According to DFT (r2SCAN), CdBeS2 [Pmc21] (remark: signs depend on the cell's orientation) has an ionic contribution to the clamped EO tensor element r33 of -0.22 pm/V, an ionic contribution to the clamped EO tensor element r23 of 0.51 pm/V, an ionic contribution to the clamped EO tensor element r42 of 0.11 pm/V, an ionic contribution to the clamped EO tensor element r51 of 0.41 pm/V and an ionic contribution to the clamped EO tensor element r13 of -0.08 pm/V.
At the DFT (r2SCAN) level, Zr3ZnN [Pm-3m] shows an average Bader charge of Zr of 1.18 e, an average Bader charge of Zn of -1.41 e and an average Bader charge of N of -2.13 e.
According to DFT (r2SCAN), Ag4Au3 [Immm] has an Im ε_inter at ħω = 0.5 eV of 52, an Im ε_inter at ħω = 0.75 eV of 29, an Im ε_inter at ħω = 1 eV of 12, an Im ε_inter at ħω = 1.25 eV of 6.1, an Im ε_inter at ħω = 1.5 eV of 3.6 and an Im ε_inter at ħω = 2 eV of 1.4.
At the r²SCAN+rVV10 shifted to the HSE06 gap level, C14H18N12O8Zn [P-1] shows a long-wavelength refractive index of 1.71, an electronic contribution to the dielectric constant of 2.91, a RI at 589 nm of 1.74, a birefringence in the long-wavelength limit of 0.376, a birefringence Δn at 589 nm of 0.423 and an Abbe value of 26.
According to r²SCAN with hybrid band edges, a-Si2Ta2O9 deposited on 4H-SiC (remark: a learned potential made the glass) has a hole barrier height of 2.58 eV.
At the DFT (r2SCAN) level, Zr2RuPtSb2 [I-42d] shows a basal-plane hole effective mass of 0.91 m_0 and a hole effective mass along c of 1.4 m_0.
Experiment gives FeTiO3 (R-3) a bulk modulus of 177 GPa (ilmenite, isothermal, K' fixed at 4, high-pressure X-ray diffraction). At the optB88-vdW, under hydrostatic pressure level, ilmenite FeTiO3 [R-3] shows a bulk modulus of 190 GPa.
According to r²SCAN+rVV10, La4BiTe2S [P2/m] has an Im ε_inter at ħω = 3 eV of 7.1 and an Im ε_inter at ħω = 5 eV of 8.1.
At the DFT (r2SCAN) level, Na4ThMo4O16 [I41/a] shows a ΔE_f of -2.47 eV per atom.
According to hybrid DFT (HSE06), a neutral N interstitial (N(i)) in ordered Ge0.5Si2.5N4 [I-4] (28-atom supercell) has a maximum host-atom displacement of 0.813 Å.
At the r²SCAN+rVV10 level, C14H17NO3 [Cc] shows a cell volume per atom of 8.8 Å3/atom.
At the r²SCAN+rVV10 level, C10H16Cl4Se [C2/c] shows an energy separation between the two highest valence bands of 0.06 eV.
At the r²SCAN+U level, Mn3TiO8 [P63mc] shows an average manganese spin moment with its induced spin polarisation included of 3 Bohr magnetons.
According to SevenNet-0 (machine-learned potential), Zr2N [P42/mnm] has a frequency of the lowest Γ-point optical mode (negative values denote imaginary frequencies) of 97.91 1/cm.
At the DFT (r2SCAN) level, CaNiCuP2 [I-4m2] shows a G-modulus of 74.0 GPa, a Young's modulus (Y) of 183 GPa, a Poisson's ratio ν of 0.24, a ρ of 5.09 g/cm^3, a bulk modulus (K) of 116 GPa and a universal elastic anisotropy index of 0.35.
At the hybrid DFT (HSE06) level, Ga(NO2)(NO3)4 [C2] shows a computed smallest direct band-gap energy E_g,dir of 3.72 eV.
At the DFT-PBEsol level, Pd5AuC2 [C2] shows a computed band gap of 0.00 eV.
As measured, MnB (Pnma) has a saturation moment per atom of 0.96 μB (0 K). At the DFT (r2SCAN) level, FeB-type MnB [Pnma] shows a net magnetization of 1.46 T and a spin polarization P at the Fermi energy of -28 %.
According to EAM (force field), NiAgAl2 [R3m] has a G_VRH of 36.17 GPa, a Young's modulus E in the Hill approximation of 97.51 GPa, an elastic constant C11 of 168.1 GPa, an elastic constant C12 of 86.85 GPa, an elastic constant C13 of 74.75 GPa and an elastic constant C33 of 155.9 GPa.
According to r²SCAN+rVV10, GaS [P-6m2] (300 K) has a third-order force as a percentage of the second-order force for classical thermal displacements of 16, a four-phonon share of heat-carrying phonon scattering in per cent of 11 and a percentage of lattice thermal conductivity from wave-like tunnelling of 0.00.
According to DFT (r2SCAN), LaGaTeO6 [P312] (temperature: 300) has a max. principal κ_L (300 K, BTE, r2SCAN) of 7.55 W/(m·K), an isotopically pure average lattice thermal conductivity at 300 K (r2SCAN, BTE) of 7.22 W/(m·K), a 4ph scattering rate Γ_4ph normalised by the total rate for heat-carrying modes at 300 K (BTE with r2SCAN force constants) of 3.9 %, a phonon mean free path at 50% cumulative lattice thermal conductivity at 300 K (BTE, r2SCAN) of 28.9 nm, a lattice contribution to the thermal conductivity along a at 300 K (Boltzmann transport, r2SCAN functional) of 7.55 W/(m·K) and a phonon thermal conductivity along b at 300 K from r²SCAN Boltzmann transport calculations of 7.55 W/(m·K).
According to DFT (r2SCAN), Sr2Zn2O2SeS [P3m1] has an electronic contribution to the dielectric constant of 4.60, an ε_ionic of 5.75, a n of 2.14, a birefringence Δn of 0.206, a normal-incidence reflectance below the band gap of 0.132 and an electronic part of the polarisability (α_el) of 20.7 Å³ per formula unit.
According to EAM (force field), Pt2Pd2Fe3Co3 [Pmn21] (superlattice with a 2 + 2 repeat) has a G_VRH of 47.95 GPa, a Young's modulus E in the Hill approximation of 132.6 GPa, a ν_VRH of 0.383, a longitudinal sound velocity v_l (polycrystalline) of 4.506 km/s, a transverse wave speed c_T in a polycrystalline solid of 1.962 km/s and a θ_D^el of 283.3 K.
According to PET-MAD-S 1.6 (machine-learned potential), RaBaSe2 [R-3m] has a frequency of the lowest Γ-point optical mode (negative values denote imaginary frequencies) of 64.21 1/cm.
According to DFT (r2SCAN), LaY2Al2 [P4/mbm] has a L* of 75, an a* value of 1, a b* of 0.00 and a C* value in CIELAB color space of 1.
According to DFT (r2SCAN), Ca2MgMoO6(1 0 -1) surface [P21/c] (O termination above O and O) has a specific surface energy of 1.36 J/m².
According to DFT (r2SCAN), Sr2HfNbO6 [C2/m] has a Sr 4d partial density of states at the Fermi level per eV per Sr atom of 0.052, a Hf 5d partial density of states at the Fermi level per eV per Hf atom of 0.46, a Nb 4d partial density of states at the Fermi level per eV per Nb atom of 1.77 and an O 2p partial density of states at the Fermi level per eV per O atom of 0.053.
According to hybrid DFT (HSE06), the Bi 4f7/2 core level of La2BiO2 [I4/mmm] has a XPS binding energy referenced to E_F of 154.48 eV.
According to r²SCAN+rVV10, Er6MnTe2 [P-62m] has a DOS at E_F of 0.52 per eV per atom.
At the DFT (r2SCAN) level, the (010) surface of AgGaSTe [Cc] (8.4 Å film) shows a surface EA of 3.84 eV.
According to DFT (r2SCAN), Ag3PtCl6F2 [C2/m] has a net magnetization of 0.043 T and a spin polarization P at the Fermi energy of -62 %.
At the DFT-PBEsol level, Sc2CuAl [P4/mmm] shows an electronic density of states near the Fermi level (within about 0.2 eV) of 0.680 states/eV per atom, a mean Fermi speed of 3.195 10⁵ m/s, a G_VRH of 48.47 GPa, a Young's modulus E in the Hill approximation of 123.0 GPa, an elastic constant C11 of 131.4 GPa and an elastic constant C12 of 58.94 GPa.